Computed values

ScAg$_2$Zn$_2$ in Cm was studied in r2SCAN meta-GGA, where its plasma frequency equals 4.59 eV, its rms Fermi velocity equals 6.78 ×10⁵ m/s, its resistivity times mean free path equals 16.6 ×10⁻¹⁶ Ω m², its lowest plasma frequency equals 4.19 eV, its highest plasma frequency equals 4.78 eV and its resistivity times mean free path along best axis equals 15.1 ×10⁻¹⁶ Ω m².
ZrTi2Te in Cmcm was studied in r2SCAN meta-GGA, where its plasma frequency equals 2.06 eV, its rms Fermi velocity equals 2.17 ×10⁵ m/s, its resistivity times mean free path equals 27.4 ×10⁻¹⁶ Ω m², its lowest plasma frequency equals 1.89 eV, its highest plasma frequency equals 2.16 eV and its resistivity times mean free path along best axis equals 24.9 ×10⁻¹⁶ Ω m².
Ru2ZnB in Cmcm was studied in r2SCAN meta-GGA, where its plasma frequency equals 4.47 eV, its rms Fermi velocity equals 4.56 ×10⁵ m/s, its resistivity times mean free path equals 12.6 ×10⁻¹⁶ Ω m², its lowest plasma frequency equals 2.79 eV, its highest plasma frequency equals 5.29 eV and its resistivity times mean free path along best axis equals 8.55 ×10⁻¹⁶ Ω m².
Within r2SCAN meta-GGA, Ti$_2$Ta$_2$VB$_6$ in Cmmm is found to have a plasma frequency of 3.45 eV, a rms Fermi velocity of 4.83 ×10⁵ m/s, a resistivity times mean free path of 21.2 ×10⁻¹⁶ Ω m², a lowest plasma frequency of 2.52 eV, a highest plasma frequency of 4.11 eV and a resistivity times mean free path along best axis of 15.7 ×10⁻¹⁶ Ω m².
LuU$_4$O$_4$S$_5$ in I4/mmm was studied in r2SCAN meta-GGA, where its plasma frequency equals 1.44 eV, its rms Fermi velocity equals 2.14 ×10⁵ m/s, its resistivity times mean free path equals 57.6 ×10⁻¹⁶ Ω m², its lowest plasma frequency equals 0.14 eV, its highest plasma frequency equals 1.76 eV and its resistivity times mean free path along best axis equals 38.5 ×10⁻¹⁶ Ω m².
NbW3Mo4 in Pmmm was studied in r2SCAN meta-GGA, where its plasma frequency equals 7.06 eV, its rms Fermi velocity equals 8.35 ×10⁵ m/s, its resistivity times mean free path equals 8.60 ×10⁻¹⁶ Ω m², its lowest plasma frequency equals 6.93 eV, its highest plasma frequency equals 7.14 eV and its resistivity times mean free path along best axis equals 8.41 ×10⁻¹⁶ Ω m².
LaB2C in Pbam was studied in r2SCAN meta-GGA, where its plasma frequency equals 2.73 eV, its rms Fermi velocity equals 4.18 ×10⁵ m/s, its resistivity times mean free path equals 29.6 ×10⁻¹⁶ Ω m², its lowest plasma frequency equals 2.55 eV, its highest plasma frequency equals 2.89 eV and its resistivity times mean free path along best axis equals 27.9 ×10⁻¹⁶ Ω m².
Within r2SCAN+U, Np$_2$AmO$_6$ in P$\bar{3}$m1 is found to have a plasma frequency of 1.29 eV, a rms Fermi velocity of 1.89 ×10⁵ m/s, a resistivity times mean free path of 57.7 ×10⁻¹⁶ Ω m², a lowest plasma frequency of 0.46 eV, a highest plasma frequency of 1.54 eV and a resistivity times mean free path along best axis of 40.5 ×10⁻¹⁶ Ω m².
Within r2SCAN meta-GGA, MnRuIr$_6$ in P$\bar{6}$m2 is found to have a plasma frequency of 4.53 eV, a rms Fermi velocity of 3.69 ×10⁵ m/s, a resistivity times mean free path of 10.1 ×10⁻¹⁶ Ω m², a lowest plasma frequency of 4.48 eV, a highest plasma frequency of 4.55 eV and a resistivity times mean free path along best axis of 8.76 ×10⁻¹⁶ Ω m².
Within r2SCAN meta-GGA, Co$_4$ZnGe$_6$ in I$\bar{4}$2m is found to have a plasma frequency of 2.92 eV, a rms Fermi velocity of 4.66 ×10⁵ m/s, a resistivity times mean free path of 28.6 ×10⁻¹⁶ Ω m², a lowest plasma frequency of 1.86 eV, a highest plasma frequency of 3.33 eV and a resistivity times mean free path along best axis of 22.5 ×10⁻¹⁶ Ω m².
Within r2SCAN meta-GGA, CaCo2N2 in I4/mcm is found to have a plasma frequency of 2.49 eV, a rms Fermi velocity of 4.25 ×10⁵ m/s, a resistivity times mean free path of 36.2 ×10⁻¹⁶ Ω m², a lowest plasma frequency of 0.68 eV, a highest plasma frequency of 3.01 eV and a resistivity times mean free path along best axis of 25.2 ×10⁻¹⁶ Ω m².
Within r2SCAN+rVV10, triclinic C10H8AgN2O10V4 in P-1 is found to have a plasma frequency of 0.62 eV, a rms Fermi velocity of 1.59 ×10⁵ m/s, a resistivity times mean free path of 208 ×10⁻¹⁶ Ω m², a lowest plasma frequency of 0.01 eV, a highest plasma frequency of 1.06 eV and a resistivity times mean free path along best axis of 70.2 ×10⁻¹⁶ Ω m².
Within r2SCAN meta-GGA, Y$_2$Cu$_2$Ga in C2/c is found to have a plasma frequency of 2.69 eV, a rms Fermi velocity of 3.45 ×10⁵ m/s, a resistivity times mean free path of 25.3 ×10⁻¹⁶ Ω m², a lowest plasma frequency of 2.36 eV, a highest plasma frequency of 3.12 eV and a resistivity times mean free path along best axis of 20.0 ×10⁻¹⁶ Ω m².
Sc$_4$Ni$_2$Ir in R$\bar{3}$m was studied in r2SCAN meta-GGA, where its plasma frequency equals 3.44 eV, its rms Fermi velocity equals 4.41 ×10⁵ m/s, its resistivity times mean free path equals 19.0 ×10⁻¹⁶ Ω m², its lowest plasma frequency equals 3.26 eV, its highest plasma frequency equals 3.53 eV and its resistivity times mean free path along best axis equals 18.1 ×10⁻¹⁶ Ω m².
RuPd4 in I4/m was studied in r2SCAN meta-GGA, where its plasma frequency equals 3.61 eV, its rms Fermi velocity equals 2.57 ×10⁵ m/s, its resistivity times mean free path equals 11.6 ×10⁻¹⁶ Ω m², its lowest plasma frequency equals 3.59 eV, its highest plasma frequency equals 3.65 eV and its resistivity times mean free path along best axis equals 10.6 ×10⁻¹⁶ Ω m².
NbCuGe in P4/nmm was studied in r2SCAN meta-GGA, where its plasma frequency equals 2.49 eV, its rms Fermi velocity equals 4.45 ×10⁵ m/s, its resistivity times mean free path equals 37.1 ×10⁻¹⁶ Ω m², its lowest plasma frequency equals 2.43 eV, its highest plasma frequency equals 2.61 eV and its resistivity times mean free path along best axis equals 35.3 ×10⁻¹⁶ Ω m².
Sc$_3$Pt$_4$Si$_4$ in Immm was studied in r2SCAN meta-GGA, where its plasma frequency equals 3.03 eV, its rms Fermi velocity equals 4.28 ×10⁵ m/s, its resistivity times mean free path equals 25.5 ×10⁻¹⁶ Ω m², its lowest plasma frequency equals 2.20 eV, its highest plasma frequency equals 3.63 eV and its resistivity times mean free path along best axis equals 19.2 ×10⁻¹⁶ Ω m².
Within r2SCAN meta-GGA, ScZr$_2$Ge$_2$ in P4/mbm is found to have a plasma frequency of 2.36 eV, a rms Fermi velocity of 2.83 ×10⁵ m/s, a resistivity times mean free path of 26.0 ×10⁻¹⁶ Ω m², a lowest plasma frequency of 2.16 eV, a highest plasma frequency of 2.72 eV and a resistivity times mean free path along best axis of 19.7 ×10⁻¹⁶ Ω m².
Within r2SCAN meta-GGA, TiNb$_5$Mo$_6$ in Immm is found to have a plasma frequency of 7.03 eV, a rms Fermi velocity of 6.44 ×10⁵ m/s, a resistivity times mean free path of 7.02 ×10⁻¹⁶ Ω m², a lowest plasma frequency of 6.50 eV, a highest plasma frequency of 7.67 eV and a resistivity times mean free path along best axis of 6.02 ×10⁻¹⁶ Ω m².
LaZnAsN in P63mc was studied in r2SCAN meta-GGA, where its plasma frequency equals 2.89 eV, its rms Fermi velocity equals 2.74 ×10⁵ m/s, its resistivity times mean free path equals 19.4 ×10⁻¹⁶ Ω m², its lowest plasma frequency equals 2.41 eV, its highest plasma frequency equals 3.10 eV and its resistivity times mean free path along best axis equals 18.1 ×10⁻¹⁶ Ω m².
Hf2Zr4Ga3C3 in C2/c was studied in r2SCAN meta-GGA, where its plasma frequency equals 3.74 eV, its rms Fermi velocity equals 5.54 ×10⁵ m/s, its resistivity times mean free path equals 20.6 ×10⁻¹⁶ Ω m², its lowest plasma frequency equals 1.73 eV, its highest plasma frequency equals 4.42 eV and its resistivity times mean free path along best axis equals 15.1 ×10⁻¹⁶ Ω m².
Within r2SCAN meta-GGA, Ni2RhZnN in P4/mmm is found to have a plasma frequency of 4.41 eV, a rms Fermi velocity of 3.36 ×10⁵ m/s, a resistivity times mean free path of 9.03 ×10⁻¹⁶ Ω m², a lowest plasma frequency of 4.19 eV, a highest plasma frequency of 4.83 eV and a resistivity times mean free path along best axis of 7.68 ×10⁻¹⁶ Ω m².
YPt$_2$In$_2$ in P$\bar{3}$m1 was studied in r2SCAN meta-GGA, where its plasma frequency equals 4.88 eV, its rms Fermi velocity equals 8.60 ×10⁵ m/s, its resistivity times mean free path equals 18.2 ×10⁻¹⁶ Ω m², its lowest plasma frequency equals 4.29 eV, its highest plasma frequency equals 5.88 eV and its resistivity times mean free path along best axis equals 12.2 ×10⁻¹⁶ Ω m².
ScNiRu$_2$C in P4/mmm was studied in r2SCAN meta-GGA, where its plasma frequency equals 3.07 eV, its rms Fermi velocity equals 4.30 ×10⁵ m/s, its resistivity times mean free path equals 24.3 ×10⁻¹⁶ Ω m², its lowest plasma frequency equals 1.81 eV, its highest plasma frequency equals 3.53 eV and its resistivity times mean free path along best axis equals 18.7 ×10⁻¹⁶ Ω m².